crystal; space group; functional; remark; total magnetic moment [μB per formula unit]
sodium zirconium telluride NaZr2Te6; Pmm2, #25; r²SCAN+rVV10; -; 0.00
La3ZnAl3; C2/m; r²SCAN; -; 0.41
K2NbO3(OH); P2_1, #4; r²SCAN; -; 0.00
Ti3Ag5; Amm2; LDA; another spin order may be lower; 1.95